- Sn6PbSi3 (space group #160), lattice fixed to that of Sn6GeSi3: GGA-PBEsol wavenumber of the lowest-lying optical phonon at the Brillouin zone centre (negative if imaginary) 14.67 cm⁻¹
- Li2InAlTe4 (space group I-4): r²SCAN+rVV10 average Bader volume of Li 4.0 Å3, average Bader volume of In 24.4 Å3, average Bader volume of Al 8.3 Å3, average Bader volume of Te 52.1 Å3
- RbK2TmV2O8 (space group #164): r2SCAN meta-GGA average volume per atom 16.3 Å3/atom
- BaSrNi4 (space group Immm): GGA-PBEsol wavenumber of the lowest-lying optical phonon at the Brillouin zone centre (negative if imaginary) 77.53 cm⁻¹
- Hf2FeNi (space group #123): r2SCAN meta-GGA magnitude of m_s(Hf) with SOC 0.18 μB, magnitude of m_s(Fe) with SOC 1.53 μB, magnitude of m_s(Ni) with SOC 0.21 μB, total spin moment (SOC included) 0.96 μB per formula unit
- TaVW6 (space group #123): r2SCAN meta-GGA shear modulus G 128 GPa, elastic modulus 334 GPa, ν 0.31, crystal density 17.6 g cm⁻³, B 291 GPa, universal elastic anisotropy index 0.09
- La4Pt3Ga (space group Pmm2): r2SCAN meta-GGA heat of formation -1.10 eV/atom
- LuOBr (space group P4/nmm), at 600 K: r²SCAN+rVV10 third-order force as a percentage of the second-order force for classical thermal displacements 20, four-phonon scattering as a percentage of all scattering of heat-carrying phonons 20, wave-like tunneling share of κ_L in percent 6
- In2Ga5PSb6 (space group R3m), +3.6% uniaxial strain along [0001], other dimensions held: N12 calculated VBM–CBM gap 0.00 eV
- CaAl2TeO6 (space group #15): r2SCAN meta-GGA 3p orbital population per Al atom (occupied states) 0.7, centre of gravity of the occupied Al 3p states with respect to the top of the valence band -3.43 eV, 5s orbital population per Te atom (occupied states) 1.4, centre of gravity of the occupied Te 5s states with respect to the top of the valence band -8.31 eV, 5p orbital population per Te atom (occupied states) 1.8, centre of gravity of the occupied Te 5p states with respect to the top of the valence band -4.75 eV
- CrV3O8 (space group P-1): r²SCAN+U fit to orders magnon band width W_mag (fit to spin configurations) 201 meV, Weiss temperature θ from a fit to spin-configuration energies 128 K, Curie temperature T_C in the mean-field approximation (energy-mapping method) 214 K, spin-wave stiffness D from energy mapping 92 meV Å²
- Y2Pt4InSn3 (space group #115): r2SCAN meta-GGA average Bader volume of Y 17.3 Å3, average Bader volume of Pt 26.0 Å3, average Bader volume of In 18.7 Å3, average Bader volume of Sn 19.8 Å3
- AgMg2ScS4 (space group I4/mmm): HSE06 hybrid DFT calculated VBM–CBM gap 0.99 eV
- CuPN2 (space group #122), silicon on the nitrogen site (SiN), atomic chemical potentials pinned by the products of host decomposition: r²SCAN with HSE06 band edges (remark: further charges may be stable) E_f(q = +2, E_F = E_VBM) 6.45 eV, E_f(q = -1, E_F = E_VBM) 9.62 eV
- Zr3Cu3C (space group #227): r2SCAN meta-GGA real part ε_1 of the complex permittivity for 633 nm light -4.9, absorptive part ε_2 of the complex permittivity for 633 nm light 20
- KLiAgSbS4 (space group #82): r²SCAN+rVV10 crystal density 3.49 g cm⁻³, energy above the lowest-energy combination of other phases 5 meV per atom, E_coh 3.36 eV/atom